Calculated properties

At the HSE06 hybrid DFT level, ordered ZnTe0.8Se0.2 [C2, no. 5] shows a theoretical band gap of 2.14 eV. According to HSE06 hybrid DFT, the aluminum-nitrogen pair (Al_Ga–N_O) in monoclinic Ga2O3 has a binding energy (positive if they attract) (Al_Ga(0) + N_O(+1) → Al_Ga–N_O(+1)) of -0.08 eV, a binding energy (positive if they attract) (Al_Ga(0) + N_O(0) → Al_Ga–N_O(0)) of -0.11 eV and a binding energy (positive if they attract) (Al_Ga(0) + N_O(-1) → Al_Ga–N_O(-1)) of -0.17 eV. According to HSE06 hybrid DFT, rubidium yttrium uranium telluride (Rb3YU2Te6) [C2/m, no. 12] has an electron effective mass of 0.44 m_e. According to DFT (PBEsol), HgZn2SeTe2 [Imm2, no. 44] (+1% strain along the [010] axis, no transverse cell relaxation) has an energy relative to the unstrained cell of 0.729 meV/atom and a uniaxial stress, positive in tension of 0.826 GPa. At the r2SCAN meta-GGA level, Dy4Si3S12 [P2_1/c, no. 14] shows a nearest neighbours (Si–S) of 2.07 Å and a nearest neighbours (Dy–S) of 2.69 Å. At the r²SCAN with spin–orbit coupling level, holes in Sr3Sc2TeO9 [P-3m1] shows a Seebeck coefficient at 600 K (doping 1e+18 per cm³) of 750 μV/K, a Seebeck coefficient at 600 K (doping 1e+19 per cm³) of 552 μV/K, a Seebeck coefficient at 600 K (doping 1e+20 per cm³) of 358 μV/K and a Seebeck coefficient at 600 K (doping 1e+21 per cm³) of 184 μV/K. At the r2SCAN meta-GGA level, SrAu2Al5 [Immm] shows a nearest neighbours (Au–Al) of 2.48 Å and a nearest neighbours (Sr–Au) of 3.29 Å. According to r2SCAN meta-GGA, Ca4OCl6 [P6_3mc, no. 186] has a powder d of 0.14 pm/V, a largest d with pump and harmonic polarised alike of 0.15 pm/V and a Miller ratio of 0.016 pm/V. According to r²SCAN+rVV10, the (331) surface plane of scandium ruthenium antimonide (ScRu2Sb) [Fm-3m, no. 225] has a work function of 3.86 eV. According to r²SCAN with spin–orbit coupling, holes in TaO(PO4) [Pnma, no. 62] has a Seebeck coefficient at 300 K (doping 1e+18 per cm³) of 706 μV/K, a Seebeck coefficient at 300 K (doping 1e+19 per cm³) of 508 μV/K, a Seebeck coefficient at 300 K (doping 1e+20 per cm³) of 310 μV/K and a Seebeck coefficient at 300 K (doping 1e+21 per cm³) of 112 μV/K. At the r²SCAN+U level, calcium protactinium molybdenum oxide (CaPaMo2O8) [I-4, no. 82] shows an energy above hull of 134 meV/atom, a density of 6.65 g/cm³ and a formation energy with spin-orbit coupling of -2.801 eV/atom. At the HSE06 hybrid DFT level, C12H30IN6NaO6 [R-3, no. 148] shows a theoretical least direct gap of 4.96 eV, a theoretical band gap with spin-orbit coupling of 4.73 eV and a theoretical least direct gap with spin-orbit coupling of 4.73 eV.